First-principles data

EAM (force field) run on rhombohedral FeCoPdNi (No. 160) finished: volume of the conventional unit cell (hexagonal axes, Z = 3) = 147.6 Å³
HSE06 run on monoclinic Zr3Pt2Ni (No. 11) finished: volume of the conventional unit cell = 218.3 Å³, number of formula units Z = 2
GFN1-xTB (tight binding) run on Al4PAs3 (I-42m) finished: volume of the conventional unit cell = 344.8 Å³, number of formula units Z = 2, volume per atom = 21.55 Å³
GFN1-xTB (tight binding) run on orthorhombic Ti3CN2 (No. 69) finished: volume of the conventional unit cell = 226.0 Å³, number of formula units Z = 4
r²SCAN run on witherite (barium carbonate) finished: volume of the conventional unit cell (20 atoms) = 305.4 Å³
r²SCAN run on cubic palladium diselenide (PdSe2) (No. 205) finished: volume of the conventional unit cell = 242.5 Å³, number of formula units Z = 4, volume per atom = 20.21 Å³
r2SCAN+rVV10 run on La2CuTe4 (P21) finished: volume of the conventional unit cell = 422.8 Å³, number of formula units Z = 2, volume per atom = 30.20 Å³
r²SCAN run on rhombohedral Zr2Ni3Si (No. 166) finished: volume of the conventional unit cell (hexagonal axes, 18 atoms) = 250.4 Å³
r²SCAN run on orthorhombic Sr3MgIn (No. 63) finished: volume of the conventional unit cell = 775.9 Å³, number of formula units Z = 4, volume per atom = 38.80 Å³
r2SCAN+rVV10 run on trigonal Bi4As2Se3 (No. 164) finished: volume of the conventional unit cell (9 atoms) = 251.9 Å³
HSE06 run on tetragonal FePt4 (No. 87) finished: volume of the conventional unit cell (Z = 2) = 148.8 Å³
PBEsol run on tetragonal Zr3Pt4P4 (No. 121) finished: volume of the conventional unit cell = 418.5 Å³, number of formula units Z = 2
PET-MAD-S 1.6 (machine-learned potential) run on triclinic copper cadmium germanium sulfide (Cu2CdGeS4) (No. 1) finished: volume of the conventional unit cell (16 atoms) = 316.9 Å³, volume per atom = 19.81 Å³
PET-OMat-S (machine-learned potential) run on Ru6Co8CuAg (P1) finished: volume of the conventional unit cell (16 atoms) = 200.9 Å³, volume per atom = 12.56 Å³
BLYP run on orthorhombic Ca3Mg2In2 (No. 71) finished: volume of the conventional unit cell = 425.9 Å³, number of formula units Z = 2
PBEsol run on tetragonal gallium phosphide (GaP) (No. 136) finished: volume of the conventional unit cell (8 atoms) = 169.8 Å³